monoclinic Sn2GeN4 [P21/m] by PBE → volume of the conventional unit cell (Z = 2) 221.0 Å³
monoclinic calcium cadmium uranium oxide (Ca2CdUO6) [P21/c] by r2SCAN → cell volume (Z = 2) 278.2 Å³, volume per atom 13.91 Å³
orthorhombic yttrium iron boride (YFeB14) [Imma] by r2SCAN → cell volume 510.1 Å³, number of formula units Z 4, volume per atom 7.970 Å³
Sc6Co5 [Immm] by r2SCAN → conventional cell volume (Z = 2) 365.6 Å³
monoclinic Ti-Co-In compound Ti2CoIn [C2/m] by r2SCAN → cell volume V 267.1 Å³, number of formula units Z 4
ZrOSe [Pnma] by r2SCAN+rVV10 → unit cell volume 219.2 Å³, number of formula units Z 4
Cd3Se2Te [Cmc21] by PBEsol → conventional cell volume (24 atoms) 723.0 Å³
ScPdCdZn [F-43m] by r2SCAN → volume of the unit cell (Z = 4) 276.5 Å³
weberite-type Sm3TaO7 [Cmcm] by PBE0 → cell volume V (Z = 4) 608.5 Å³
tetragonal vanadium oxide (V2O5) [P4/nmm] by r2SCAN+rVV10 → unit cell volume 175.4 Å³, number of atoms in the cell 14
YScPtPd [F-43m] by HSE06 → cell volume V 313.6 Å³, number of atoms in the cell 16
orthorhombic barium hafnium fluoride (BaHfF6) [Cmme] by r2SCAN → unit cell volume 474.9 Å³, number of formula units Z 4
ThMn12-type YFe12 [I4/mmm] by r2SCAN → volume of the unit cell 342.4 Å³, number of formula units Z 2
monoclinic calcium copper vanadium oxide (CaCuV2O7) [P2/c] by r2SCAN+U → cell volume (66 atoms) 908.2 Å³
rocksalt LaN [Fm-3m] by revPBE0 → unit-cell volume (8 atoms) 149.1 Å³
Ca5Al2Si3O14 [C2/c] by r2SCAN → cell volume (Z = 4) 1000 Å³, volume per atom 10.42 Å³